According to DFT (r2SCAN), Rb<sub>2</sub>KAu<sub>3</sub>Bi<sub>2</sub> (R-3m) (3 GPa) has a lowest optical phonon at the zone centre (negative if imaginary) of 30.11 cm⁻¹. According to DFT-PBEsol, MnGa (Cmcm) has a lowest optical phonon at the zone centre (negative if imaginary) of 71.63 cm⁻¹. At the r2SCAN+D3(BJ)-ATM level, Cs<sub>3</sub>Rb<sub>2</sub>CuSb<sub>2</sub> (R-3m) shows a lowest optical phonon at the zone centre (negative if imaginary) of 34.29 cm⁻¹, a mean electronic relative permittivity of 6.084 and a long-wavelength refractive index (mean over directions) of 2.467. At the PET-MAD-S 1.6 (machine-learned potential) level, MgY<sub>3</sub>N (Pm-3m) shows a lowest optical phonon at the zone centre (negative if imaginary) of 132.0 cm⁻¹. According to PET-OMAD-S (machine-learned potential), CdHg<sub>4</sub>Te<sub>5</sub> (I-4) has a lowest optical phonon at the zone centre (negative if imaginary) of 12.54 cm⁻¹. At the DFT (r2SCAN) level, InAlP2 (P3m1) (at 1 GPa) shows a lowest optical phonon at the zone centre (negative if imaginary) of 79.57 cm⁻¹, a mean lattice thermal conductivity at 300 K of 45.10 W/(m K), a lattice thermal conductivity across the c axis at 300 K of 51.23 W/(m K), a lattice thermal conductivity along the c axis at 300 K of 32.85 W/(m K) and a mean lattice thermal conductivity at 300 K with a single isotope of each element of 45.29 W/(m K). At the DFT-PBEsol level, In<sub>4</sub>GaP<sub>4</sub>As (Imm2) (lattice parameters set to In<sub>4</sub>GaP<sub>4</sub>Sb values) shows a lowest optical phonon at the zone centre (negative if imaginary) of 48.38 cm⁻¹. At the PET-MAD-S 1.6 (machine-learned potential) level, Cd<sub>4</sub>ZnSeTe<sub>4</sub> (I-4m2) ((001) biaxial strain, ε = -2.25%) shows a lowest optical phonon at the zone centre (negative if imaginary) of 29.57 cm⁻¹. According to PET-OMat-S (machine-learned potential), ScRhNiLi (F-43m) (lattice parameters set to ScRhNiZn values) has a lowest optical phonon at the zone centre (negative if imaginary) of 137.5 cm⁻¹. According to DFT (r2SCAN), NiIn2 (I4/mcm) has a lowest optical phonon at the zone centre (negative if imaginary) of 72.09 cm⁻¹. According to PET-OMat-S (machine-learned potential), ilmenite-type LiNbO3 (R-3) (+1.5% shear strain between [1-100] and [11-20]) has a lowest optical phonon at the zone centre (negative if imaginary) of 158.3 cm⁻¹. At the r2SCAN+D3(BJ) level, MgLa2GeO6 (R-3) shows a lowest optical phonon at the zone centre (negative if imaginary) of 42.95 cm⁻¹, a mean electronic relative permittivity of 4.386, a long-wavelength refractive index (mean over directions) of 2.094 and a birefringence (extraordinary less ordinary index) of -0.039. According to DFT-PBEsol, MgFeF<sub>6</sub> (R-3) ((0001) biaxial strain, ε = +2.4%) has a lowest optical phonon at the zone centre (negative if imaginary) of -159.2 cm⁻¹. According to hybrid DFT (HSE06), Hf<sub>2</sub>BiN (P6<sub>3</sub>/mmc) has a lowest optical phonon at the zone centre (negative if imaginary) of 59.41 cm⁻¹. At the PET-OMAD-S (machine-learned potential) level, AlB<sub>3</sub>N<sub>3</sub>As (R3m) shows a lowest optical phonon at the zone centre (negative if imaginary) of 115.6 cm⁻¹. According to BEEF-vdW, RuCo (Pmma) (remark: doubtful) has a lowest optical phonon at the zone centre (negative if imaginary) of 141.2 cm⁻¹.